DFT results

BeMn8SiB10O24Te2 (space group P-4), (112) surface
functional: r2SCAN+U
surface energy: 0.85 J/m2

In5CoZr (space group P4/mmm)
functional: r²SCAN
unscreened plasma energy of free electrons: 4.40 eV
least unscreened plasma energy over polarisations: 3.25 eV
lowest plasmon: 12.84 eV
sunlight absorbed by an opaque piece: 44 %
daylight through a 10 nm film: 17 %
width of hyperbolic range: 0.00 eV

VBO3 (space group P21/m)
functional: r2SCAN+U
other spins edge below the valence band top: 1.62 eV
other spins edge above the conduction band bottom: 1.23 eV

RhMnTiHf (space group P4mm)
functional: r²SCAN
bulk modulus: 194 GPa

Li12Na2KCsSi4O16 (space group I4/m), conduction-band electrons
functional: HSE06+SOC
Seebeck coefficient at 900 K (doping 1e+18 per cm³): -556 μV/K
Seebeck coefficient at 900 K (doping 1e+19 per cm³): -359 μV/K
Seebeck coefficient at 900 K (doping 1e+20 per cm³): -174 μV/K

BeCN2 (space group I-42d)
functional: r²SCAN
strongest infrared line: 2141 cm-1
strongest infrared line's intensity: 2265 km/mol
total infrared intensity: 4877 km/mol
highest polar longitudinal frequency: 2295 cm-1

CoMgBaF6 (space group C2/c)
functional: r2SCAN+U and HSE06
highest polar longitudinal frequency: 529 cm-1

Hf2B2C (space group R-3m)
functional: r²SCAN
bulk modulus: 247 GPa